Calculated properties

Task: estimate the r2SCAN+rVV10 result for Li3BO3 in P63/m.
Answer: energy of formation -2.4 eV per atom

Task: estimate the r2SCAN+rVV10 result for Sr2CaCu2 in R-3m.
Answer: density 3.38 g/cm³, cohesive energy 2.89 eV/atom and states at Fermi level 0.674 per eV per atom

Task: estimate the PBE+D3(BJ) result for an ultrathin sheet of orthorhombic Sb2Se3 in Pnma, no. 62 (1 layer).
Answer: cleavage energy 0.6 J/m²

Task: estimate the r2SCAN result for LiCd2P2 in I4/mmm (on the lattice of LiCu2P2).
Answer: density of states within about 0.2 eV of the Fermi level 0.331 states/eV per atom, Drude plasma energy (mean over directions) 5.190 eV, Drude plasma energy (in the basal plane) 3.852 eV, Drude plasma energy (along c) 7.151 eV, resistivity times mean free path, ρλ (mean over directions) 13.98 10⁻¹⁶ Ω m² and resistivity times mean free path, ρλ (in the basal plane) 23.90 10⁻¹⁶ Ω m²

Task: estimate the PBEsol result for cubic AgInNi2 in Fm-3m, no. 225.
Answer: density of states within about 0.2 eV of the Fermi level 0.592 states/eV per atom, mean Fermi velocity 5.400 10⁵ m/s, elastic constant C11 149.6 GPa, elastic constant C12 155.0 GPa and elastic constant C44 94.55 GPa

Q: What does r2SCAN+U give for tetragonal F4NiRb in P4/mmm, no. 123 (remark: the magnetic order is undecided)?
A: The net moment is 0.0 μB per atom.

Task: estimate the HSE06 result for tetragonal CaFPZn in P4/nmm, no. 129.
Answer: theoretical least direct gap 2.10 eV, density 3.88 g/cm³ and energy above competing phases 49 meV/atom

Q: What does r2SCAN+rVV10 give for trigonal C2NiRb2 in P-3m1, no. 164?
A: The density is 3.48 g/cm³ and the cohesive energy is 4.30 eV/atom.

Task: estimate the r2SCAN result for rhombohedral BaF6Si in R-3, no. 148.
Answer: density 4.47 g/cm³, energy above competing phases -159 meV/atom and cohesive energy 5.34 eV/atom
Experimentally, BaF6Si (rhombohedral, R-3m) has a density of 4.29 g/cm³.

Task: estimate the HSE06 result for tetragonal O2PdRb2 in I4/mmm, no. 139.
Answer: theoretical band gap 1.8 eV

Task: estimate the r2SCAN, of the electrons alone, at long wavelengths result for rhombohedral CaMgN4Zr2 in R-3m, no. 166.
Answer: refractive index 2.848 and birefringence 0.357

Q: What does PET-OMat-S (machine-learned potential) give for rhombohedral InN2Sc in R-3m, no. 166?
A: The energy of formation is -0.8 eV per atom.

Q: What does PBEsol give for triclinic Au5Te4Tl4 in P-1, no. 2?
A: The volume is 28 Å³ per atom.

Q: What does HSE06 give for monoclinic Br6InLuRb2 in Pc, no. 7?
A: The theoretical least direct gap is 4.41 eV.

Q: What does r2SCAN give for Fe15Ge13 in R-3m (remark: the magnetic order is undecided)?
A: The net moment is 0.2 μB per atom.

Task: estimate the PBE result for cubic C in Fd-3m, no. 227 (+1.6% uniaxial strain along [001], other dimensions held) (remark: without LO-TO splitting).
Answer: top optical phonon 1284 cm⁻¹
Measurements on unstrained C (diamond, Fd-3m) find a highest zone-centre phonon of 1332 cm⁻¹ (single crystal, Raman).

Task: estimate the PBEsol result for hcp Os (at 1.5 GPa).
Answer: lattice constant a 2.724 Å, lattice constant c 4.304 Å, density 22.84 g/cm³, mean distance to the nearest neighbour 2.666 Å, shortest distance from Os to its first shell of neighbours 2.666 Å and longest distance from Os to its first shell of neighbours 2.724 Å
Measurements on Os (hcp, P63/mmc) at ambient pressure find a = 2.724, c = 4.314 Å. Measurements on Os (hexagonal, P63/mmc) at ambient pressure find a density of 22.57 g/cm³ (298 K).

Q: What does r2SCAN give for cubic LuPdSn in F-43m, no. 216?
A: The density is 9.60 g/cm³, the energy above competing phases is 31 meV/atom, the cohesive energy is 4.79 eV/atom and the states at Fermi level is 0.86 per eV per atom.

Q: What does r2SCAN+rVV10 give for tetragonal La2N5Th3 in I4/mmm, no. 139?
A: The net moment is 0.0 μB per atom.

Q: What does r2SCAN give for half-Heusler ScPtSb in F-43m?
A: The volume is 21 Å³ per atom.

Task: estimate the r2SCAN+U result for ZnMnF5 in C2/c.
Answer: theoretical least direct gap 2.14 eV

Q: What does r2SCAN+rVV10 give for LiCaScN2 in P3m1?
A: The hydrostatic piezoelectric coefficient is 3.2 pC/N, the least principal strain coefficient in a field along the polar axis is -2.1 pC/N, the largest piezoelectric shear coefficient is 15.7 pC/N and the largest coupling of a shear thickness vibration is 8.0 %.

Task: estimate the AMSET (r2SCAN's bands fitted to HSE06's, with spin-orbit coupling) result for ZnBe2S3 in Cc.
Answer: Seebeck coefficient with 10¹⁹ holes per cm³ at 300 K by AMSET 323 μV/K, conductivity with 10¹⁹ holes per cm³ at 300 K by AMSET 53 S/cm, rate at which polar phonons scatter holes in the pure crystal at 300 K 33.1 per ps and share of polar phonons in the pure crystal's scattering of holes at 300 K 87 %

Q: What does r2SCAN+rVV10 give for trigonal FeNiSb2 in P-3m1, no. 164?
A: The volume is 18 Å³ per atom.

Q: What does PET-OMat-S (machine-learned potential) give for Ti2TaCrC2 in P63/mmc?
A: The volume is 12 Å³ per atom.

Q: What does r2SCAN+rVV10 give for cubic Cl6NaRb2Tl in Fm-3m, no. 225?
A: The density is 3.54 g/cm³, the energy above competing phases is 14 meV/atom and the cohesive energy is 3.07 eV/atom.

Q: What does r2SCAN+rVV10 give for TlCl3 in Pnnm?
A: The volume is 26 Å³ per atom.

Task: estimate the r2SCAN result for cubic SrTe3 in Im-3m, no. 229.
Answer: theoretical band gap 0.0 eV

Task: estimate the HSE06 result for Ba4GaTe5 in C2/m.
Answer: theoretical least direct gap 2.18 eV

Task: estimate the r2SCAN, against HSE06's band edges result for an O vacancy defect in trigonal Li2MgO2 in P-3m1, no. 164.
Answer: defect's donor level, below the conduction-band bottom 2.95 eV, defect's acceptor level, above the valence-band top 6.81 eV and defect's deepest level, from the nearer band edge 2.95 eV

Task: estimate the r2SCAN result for orthorhombic CdNa2O2 in Pnc2, no. 30.
Answer: density 4.44 g/cm³ and energy above competing phases 6 meV/atom

Task: estimate the PBE result for TmNiBeB in P212121.
Answer: shear modulus 73.4 GPa and Young's modulus 185 GPa